formula	space group	functional	result
ytterbium silver antimonide (YbAgSb)	Pnma	r2SCAN	electric field gradient Vzz at Ag -1.88 ×10²¹ V/m²; EFG asymmetry parameter η at the Ag site 0.66; electric field gradient Vzz at Sb 16.8 ×10²¹ V/m²; EFG asymmetry parameter η at the Sb site 0.56; Sb quadrupolar coupling constant CQ (absolute value) 221 MHz; highest-frequency Sb NQR line 62.9 MHz
intermetallic Nb₆CrGa	Pm-3	r2SCAN	electric field gradient Vzz at Nb 12.9 ×10²¹ V/m²; EFG asymmetry parameter η at the Nb site 0.63; Nb quadrupolar coupling constant CQ (absolute value) 99.5 MHz; highest-frequency Nb NQR line 16.0 MHz; electric field gradient Vzz at Cr 0.00 ×10²¹ V/m²; electric field gradient Vzz at Ga 0.00 ×10²¹ V/m²
intermetallic Pd₂Pt₄Bi	C2/m	r2SCAN	electric field gradient Vzz at Pd 3.88 ×10²¹ V/m²; EFG asymmetry parameter η at the Pd site 0.89; Pd quadrupolar coupling constant CQ (absolute value) 61.9 MHz; highest-frequency Pd NQR line 16.7 MHz; electric field gradient Vzz at Bi 19.9 ×10²¹ V/m²; EFG asymmetry parameter η at the Bi site 0.53
thallium manganese chromium oxide (TlMnCrO₆)	C2	r²SCAN+U	electric field gradient Vzz at Tl 6.62 ×10²¹ V/m²; EFG asymmetry parameter η at the Tl site 0.85; electric field gradient Vzz at Mn -2.64 ×10²¹ V/m²; EFG asymmetry parameter η at the Mn site 0.16; Mn quadrupolar coupling constant CQ (absolute value) 21.1 MHz; highest-frequency Mn NQR line 6.29 MHz
Cs₈Au₃Cl₄F	R-3m	r²SCAN+rVV10	electric field gradient Vzz at F 0.158 ×10²¹ V/m²
WRuPd	Cmcm	r2SCAN	electric field gradient Vzz at Pd -5.45 ×10²¹ V/m²; EFG asymmetry parameter η at the Pd site 0.88; Pd quadrupolar coupling constant CQ (absolute value) 86.9 MHz; highest-frequency Pd NQR line 23.4 MHz
intermetallic SrIn₂	Imma	r2SCAN	electric field gradient Vzz at Sr 1.26 ×10²¹ V/m²; EFG asymmetry parameter η at the Sr site 0.07; Sr quadrupolar coupling constant CQ (absolute value) 9.33 MHz; highest-frequency Sr NQR line 1.55 MHz; electric field gradient Vzz at In -2.39 ×10²¹ V/m²; EFG asymmetry parameter η at the In site 0.49
hafnium bismuth antimonide (Hf₂BiSb)	P4mm	r2SCAN	electric field gradient Vzz at Bi 22.2 ×10²¹ V/m²; EFG asymmetry parameter η at the Bi site 0.00; Bi quadrupolar coupling constant CQ (absolute value) 227 MHz; highest-frequency Bi NQR line 37.8 MHz; electric field gradient Vzz at Sb 6.55 ×10²¹ V/m²; EFG asymmetry parameter η at the Sb site 0.00
intermetallic Hf₄Zn₃Al	Pmm2	r2SCAN	electric field gradient Vzz at Al 2.28 ×10²¹ V/m²; EFG asymmetry parameter η at the Al site 0.02; Al quadrupolar coupling constant CQ (absolute value) 8.06 MHz; highest-frequency Al NQR line 2.42 MHz
BYNO	Pn-3	r2SCAN	electric field gradient Vzz at Y 0.00 ×10²¹ V/m²; electric field gradient Vzz at Nb 0.00 ×10²¹ V/m²; electric field gradient Vzz at O -1.16 ×10²¹ V/m²; EFG asymmetry parameter η at the O site 0.03; O quadrupolar coupling constant CQ (absolute value) 0.721 MHz; highest-frequency O NQR line 0.216 MHz
thallium manganese hafnium selenide (Tl₃MnHf₂Se₆)	C2/m	r²SCAN+rVV10	electric field gradient Vzz at Mn -0.11 ×10²¹ V/m²; EFG asymmetry parameter η at the Mn site 0.42; Mn quadrupolar coupling constant CQ (absolute value) 0.869 MHz; highest-frequency Mn NQR line 0.253 MHz; electric field gradient Vzz at Hf -2.81 ×10²¹ V/m²; EFG asymmetry parameter η at the Hf site 0.07
intermetallic Sc₄Ni₅Al	P4/mmm	r2SCAN	electric field gradient Vzz at Al -0.74 ×10²¹ V/m²; EFG asymmetry parameter η at the Al site 0.00; Al quadrupolar coupling constant CQ (absolute value) 2.62 MHz; highest-frequency Al NQR line 0.787 MHz
MgVP2O7	P21/c	r²SCAN+U	electric field gradient Vzz at Mg 2.31 ×10²¹ V/m²; EFG asymmetry parameter η at the Mg site 0.11; Mg quadrupolar coupling constant CQ (absolute value) 11.1 MHz; highest-frequency Mg NQR line 3.32 MHz; electric field gradient Vzz at V -1.61 ×10²¹ V/m²; EFG asymmetry parameter η at the V site 0.89
K6AlBi3	P21/m	r²SCAN+rVV10	electric field gradient Vzz at Al 4.03 ×10²¹ V/m²; EFG asymmetry parameter η at the Al site 0.22; Al quadrupolar coupling constant CQ (absolute value) 14.3 MHz; highest-frequency Al NQR line 4.25 MHz
La₈Ir₃PTe₃	R-3m	r²SCAN+rVV10	electric field gradient Vzz at P -0.17 ×10²¹ V/m²; EFG asymmetry parameter η at the P site 0.00; electric field gradient Vzz at Te -6.83 ×10²¹ V/m²; EFG asymmetry parameter η at the Te site 0.08
SrCu(OH)₄·H₂O	P2/c	r²SCAN+U	electric field gradient Vzz at Sr 6.38 ×10²¹ V/m²; EFG asymmetry parameter η at the Sr site 0.50; Sr quadrupolar coupling constant CQ (absolute value) 47.0 MHz; highest-frequency Sr NQR line 7.68 MHz; electric field gradient Vzz at Cu -6.63 ×10²¹ V/m²; EFG asymmetry parameter η at the Cu site 0.26
Rb5ThO5	C2/m	r2SCAN	electric field gradient Vzz at Th -32.5 ×10²¹ V/m²; EFG asymmetry parameter η at the Th site 0.01; Th quadrupolar coupling constant CQ (absolute value) 2443 MHz; highest-frequency Th NQR line 733 MHz
barium rhodium germanide (BaRh₂Ge₂)	Fddd	r2SCAN	electric field gradient Vzz at Ba 10.4 ×10²¹ V/m²; EFG asymmetry parameter η at the Ba site 0.63; Ba quadrupolar coupling constant CQ (absolute value) 59.1 MHz; highest-frequency Ba NQR line 31.5 MHz; electric field gradient Vzz at Rh -2.39 ×10²¹ V/m²; EFG asymmetry parameter η at the Rh site 0.78
intermetallic Rh₆GaAl₅	Cmmm	r2SCAN	electric field gradient Vzz at Ga 0.04 ×10²¹ V/m²; EFG asymmetry parameter η at the Ga site 0.31; Ga quadrupolar coupling constant CQ (absolute value) 0.177 MHz; highest-frequency Ga NQR line 0.090 MHz
LiUBr₂Cl₄	C2	r²SCAN+rVV10	electric field gradient Vzz at Li -0.039 ×10²¹ V/m²; EFG asymmetry parameter η at the Li site 0.20; Li quadrupolar coupling constant CQ (absolute value) 0.038 MHz; highest-frequency Li NQR line 0.019 MHz; electric field gradient Vzz at Br 11.3 ×10²¹ V/m²; EFG asymmetry parameter η at the Br site 0.67
thallium indium fluoride (Tl₃InF₆)	Fm-3m	r2SCAN	electric field gradient Vzz at In 0.00 ×10²¹ V/m²; electric field gradient Vzz at F 6.17 ×10²¹ V/m²; EFG asymmetry parameter η at the F site 0.00
sodium protactinium sulfide (Na₅PaS₅)	C2/m	r2SCAN	electric field gradient Vzz at Pa 21.6 ×10²¹ V/m²; EFG asymmetry parameter η at the Pa site 0.21
CaBi3S6	P21/m	r²SCAN+rVV10	electric field gradient Vzz at Ca 0.64 ×10²¹ V/m²; EFG asymmetry parameter η at the Ca site 0.80; Ca quadrupolar coupling constant CQ (absolute value) 0.629 MHz; highest-frequency Ca NQR line 0.126 MHz
intermetallic Zn₂Sn	Cmcm	r2SCAN	electric field gradient Vzz at Sn -7.49 ×10²¹ V/m²; EFG asymmetry parameter η at the Sn site 0.46